Ni3Y2P4 (P-4m2, no. 115) by PBEsol+DMFT => electronic specific heat coefficient 6.624 mJ/(mol K²)
Cu8Ni (I4/mmm, no. 139) by PBEsol+DMFT => electronic specific heat coefficient 7.947 mJ/(mol K²)
HgNiYGe2 (I-4m2, no. 119), +2.25% isotropic strain within the (001) plane by PBEsol+DMFT => electronic specific heat coefficient 3.770 mJ/(mol K²)
Ir4Cr, thin (110)-oriented layer, t_film ≈ 8 Å, surface ∥ parent {210}_cubic, outermost Ir → Co by PBEsol+DMFT => electronic specific heat coefficient 41.135 mJ/(mol K²)
RuYO3 (Pnma, no. 62), +0.8% isotropic strain within the (010) plane by PBEsol+DMFT => electronic specific heat coefficient 50.25 mJ/(mol K²)
Nb3CAs (Cmcm, no. 63) by PBEsol+DMFT => electronic specific heat coefficient 6.685 mJ/(mol K²)
RuPt6Ag3 (P3m1) by PBEsol+DMFT => electronic specific heat coefficient 25.95 mJ/(mol K²)
Co5Pt4Ni (Pmmm) by PBEsol+DMFT => electronic specific heat coefficient 172.5 mJ/(mol K²)
Fe2RhNiMg4Sb4 (I222, no. 23) by PBEsol+DMFT => electronic specific heat coefficient 61.13 mJ/(mol K²)
NiAgS2 (P63/mmc, no. 194), +2.25% isotropic strain within the (0001) plane by PBEsol+DMFT => electronic specific heat coefficient 9.392 mJ/(mol K²)
NbCa2O4 (I4/mmm, no. 139) by PBEsol+DMFT => electronic specific heat coefficient 10.724 mJ/(mol K²)
ordered MoAs0.5P0.5 (Pmm2, no. 25), (4+4) SL by PBEsol+DMFT => electronic specific heat coefficient 2.280 mJ/(mol K²)
Ni3Rh5 (Cmmm, no. 65) by PBEsol+DMFT => electronic specific heat coefficient 66.736 mJ/(mol K²)
NiCo3La2 (R-3m, no. 166) by PBEsol+DMFT => electronic specific heat coefficient 30.684 mJ/(mol K²)
Nb2ScYGe2 (P4mm, no. 99) by PBEsol+DMFT => electronic specific heat coefficient 23.430 mJ/(mol K²)
1T-vanadium diselenide (VSe2), at 1.5 GPa by PBEsol+DMFT => electronic specific heat coefficient 11.259 mJ/(mol K²)
Zr3VSi4C8 (P1) by PBEsol+DMFT => electronic specific heat coefficient 8.05 mJ/(mol K²)
Cr2La2CSi2 (I4/mmm, no. 139), at 4 GPa by PBEsol+DMFT => electronic specific heat coefficient 19.096 mJ/(mol K²)
Ir2MoHg (P4/mmm, no. 123) by PBEsol+DMFT => electronic specific heat coefficient 5.376 mJ/(mol K²)
Au2VNb2 (I4/mmm, no. 139) by PBEsol+DMFT => electronic specific heat coefficient 11.445 mJ/(mol K²)
Ir2CoCr (P4/mmm, no. 123) by PBEsol+DMFT => electronic specific heat coefficient 23.020 mJ/(mol K²)
Ir5Cr (Cmmm, no. 65), lattice parameters set to CrCu5 values by PBEsol+DMFT => electronic specific heat coefficient 13.068 mJ/(mol K²)
GeV2C2Sn (I-4m2) by PBEsol+DMFT => electronic specific heat coefficient 38.292 mJ/(mol K²)
Co3Mn (P63/mmc, no. 194), +2% biaxial strain parallel to (0001), zero out-of-plane strain by PBEsol+DMFT => electronic specific heat coefficient 39.164 mJ/(mol K²)
CoHfGe2 (P4/nmm, no. 129), +1.5% isotropic strain within the (110) plane by PBEsol+DMFT => electronic specific heat coefficient 6.112 mJ/(mol K²)
VHf3S4Te4 (P3m1), +1.2% shear strain between [11-20] and [0001] by PBEsol+DMFT => electronic specific heat coefficient 20.42 mJ/(mol K²)
ScCo2O6 (P-31m, no. 162), lattice parameters set to Co2BiO6 values by PBEsol+DMFT => electronic specific heat coefficient 74.907 mJ/(mol K²)
NiSbTe (P3m1) by PBEsol+DMFT => electronic specific heat coefficient 3.216 mJ/(mol K²)
V10CrMo (C2/m) by PBEsol+DMFT => electronic specific heat coefficient 58.00 mJ/(mol K²)
In3Ni5 (Cmmm, no. 65) by PBEsol+DMFT => electronic specific heat coefficient 17.856 mJ/(mol K²)
B19 PtTi (Pmma, no. 51), shear strain of +3.38% between the [100] and [010] directions by PBEsol+DMFT => electronic specific heat coefficient 5.750 mJ/(mol K²)
B2 RuTi (Pm-3m, no. 221), uniaxial strain ∥ [111]: -0.5% by PBEsol+DMFT => electronic specific heat coefficient 1.316 mJ/(mol K²)